First-principles data

Within r²SCAN, O in place of N at the interface of Pt(311) on GaN(10-10) (2.02×10¹⁴ per cm²) (remark: a lone dopant may differ; an idealized interface; this method failed its lab check on Si and Ge) is found to have an electron Schottky barrier height shift, doped minus undoped of -0.52 eV.

Within r²SCAN, H_i at the Pt(110)/β-Ga₂O₃(100) interface (1.89×10¹⁴ per cm²) (remark: a lone dopant may differ; an idealized interface; this method failed its lab check on Si and Ge) is found to have an electron Schottky barrier height shift, doped minus undoped of -0.30 eV.

Within HSE06, substitutional Pt on the Ti site at the TiSi(001)/Si(111) interface (1.95×10¹⁴ per cm²) (remark: another sort of site lies lower; an idealized interface; the same calculation in r2SCAN failed its lab check) is found to have an electron Schottky barrier height shift, doped minus undoped of 0.45 eV.

Within HSE06, C_Si at the Pt₂Si(001)/Si(001) interface (1.69×10¹⁴ per cm²) (remark: another sort of site lies lower; a lone dopant may differ; an idealized interface; the same calculation in r2SCAN failed its lab check) is found to have an electron Schottky barrier height shift, doped minus undoped of 0.09 eV.

Within r²SCAN, C substituting for Si at the sevenfold-coordinated CoSi₂(001)/Si(001) interface (0.84×10¹⁴ per cm²) (remark: another sort of site lies lower; an idealized interface; this method failed its lab check) is found to have an electron Schottky barrier height shift, doped minus undoped of 0.01 eV.

Within r²SCAN, substitutional Zr on the Ti site at the Ti₅Si₃(101̄1)/Si(001) interface (0.56×10¹⁴ per cm²) (remark: an idealized interface; this method failed its lab check) is found to have an electron Schottky barrier height shift, doped minus undoped of -0.02 eV.

B_Si at the CoSi₂/Si(001) interface with 0.5 ML Co (1.69×10¹⁴ per cm²) was studied in r²SCAN (remark: another sort of site lies lower; the Fermi level reaches a band edge; an idealized interface; this method failed its lab check), where its electron Schottky barrier height shift, doped minus undoped equals 0.21 eV.

Ga in place of Si at the interface of TiSi(111) on Si(001) (1.12×10¹⁴ per cm²) was studied in HSE06 (remark: an idealized interface; the same calculation in r2SCAN failed its lab check), where its electron Schottky barrier height shift, doped minus undoped equals 0.03 eV.

interfacial Sn occupying an Ge-or-Si site in the CoSi₂(001)/Si₀.₅Ge₀.₅(001) contact (1.62×10¹⁴ per cm²) was studied in r²SCAN (remark: an idealized interface; this method failed its lab check), where its electron Schottky barrier height shift, doped minus undoped equals 0.00 eV.

Within HSE06, substitutional Se on the Si site at the C54-TiSi₂(010)/Si(001) interface (1.35×10¹⁴ per cm²) (remark: an idealized interface; the same calculation in r2SCAN failed its lab check) is found to have an electron Schottky barrier height shift, doped minus undoped of -0.02 eV.

Within HSE06, Ga in place of Si at the interface of ZrSi2(010) on Si(001) (1.69×10¹⁴ per cm²) (remark: a lone dopant may differ; an idealized interface; the same calculation in r2SCAN failed its lab check) is found to have an electron Schottky barrier height shift, doped minus undoped of 0.04 eV.

Within r²SCAN, P in place of Ge or Si at the interface of NiSi0.5Ge0.5(010) on Si0.5Ge0.5(001) (0.81×10¹⁴ per cm²) (remark: an idealized interface; this method failed its lab check) is found to have an electron Schottky barrier height shift, doped minus undoped of -0.01 eV.